First-principles data

## La2Cu2GeZn in P-6m2
PET-OMat-S (machine-learned potential) results
unit cell volume: 133.3 Å³
number of formula units Z: 1
volume per atom: 22.22 Å³

## Sr2As2O2S3 in C2/m
MACE-MPA-0+D3(BJ) (machine-learned potential) results
unit cell volume (18 atoms): 357.2 Å³

## BiIn2Sb in P-4m2
GAM results
unit cell volume: 164.5 Å³
number of formula units Z: 1

## BaCsTaTe4 in P21/m
PBE results
unit cell volume: 628.7 Å³
number of atoms in the cell: 14

## Hf5Pt3 in P-4m2
LDA results
unit cell volume (Z = 1): 141.7 Å³
volume per atom: 17.72 Å³

## dicalcium nitride in R-3m
revPBE+D3 results
unit cell volume (hexagonal axes): 204.3 Å³
number of formula units Z: 3
volume per atom: 22.70 Å³

## W in Im-3m
PET-OMAD-S (machine-learned potential) results
unit cell volume (2 atoms): 31.41 Å³

## SSc2SeTe in Cm
r²SCAN+rVV10 results
unit cell volume: 495.4 Å³
number of formula units Z: 4